Calculated properties

## Hf₂Si (dihafnium silicide) [I4/mcm]
DFT-PBEsol results
net moment per formula unit: 0.00 μB